Q: What does r2SCAN give for TaMnCu<sub>6</sub> [P4/mmm] (remark: another spin order may be lower)?
A: The total spin moment per formula unit is 4.26 μB.

Task: estimate the r2SCAN+rVV10 result for Na2PtS2 [Cmc21].
Answer: total spin moment per formula unit 0.00 μB

Q: What does r2SCAN give for CdMnOF2 [I212121]?
A: The total spin moment per formula unit is 0.00 μB.

Q: What does r2SCAN+rVV10 give for Mg9Te2Se5S2 [Pmn21]?
A: The total spin moment per formula unit is 0.00 μB.

Q: What does r2SCAN give for ScPtGa [Pnma]?
A: The total spin moment per formula unit is 0.00 μB.

Task: estimate the vdW-DF-cx result for MnIrBr₆ (manganese iridium bromide) [R3̄, #148].
Answer: total spin moment per formula unit 0.00 μB

Q: What does r2SCAN give for Nb<sub>7</sub>S<sub>8</sub> [P3m1] (remark: the magnetic order is undecided)?
A: The total spin moment per formula unit is 0.00 μB.

Q: What does r2SCAN give for Ti<sub>4</sub>Ir<sub>2</sub>Co [R-3m] (remark: another spin order may be lower)?
A: The total spin moment per formula unit is 1.05 μB.

Task: estimate the r2SCAN result for Ba<sub>3</sub>Ge<sub>4</sub>S [I4/mcm].
Answer: total spin moment per formula unit 0.00 μB

Task: estimate the r2SCAN+U result for Cs<sub>2</sub>ZnMnO<sub>4</sub> [Pc].
Answer: total spin moment per formula unit 3.00 μB

Q: What does r2SCAN+U give for NiFeF<sub>6</sub> [C2/c]?
A: The total spin moment per formula unit is 0.00 μB.

Task: estimate the r2SCAN+rVV10 result for MnPtSe<sub>3</sub> [C2/m].
Answer: total spin moment per formula unit 0.00 μB

Task: estimate the r2SCAN result for Pd<sub>2</sub>CrSe<sub>4</sub> [C2/m].
Answer: total spin moment per formula unit 0.00 μB

Q: What does r2SCAN give for ScRh<sub>3</sub>O<sub>6</sub> [Pc]?
A: The total spin moment per formula unit is 0.00 μB.

Q: What does r2SCAN give for Cs2NaPbF6 [Fm-3m]?
A: The total spin moment per formula unit is 0.00 μB.

Q: What does PBE give for Al$_3$Pd$_2$U [P6/mmm, #191]?
A: The total spin moment per formula unit is 0.00 μB.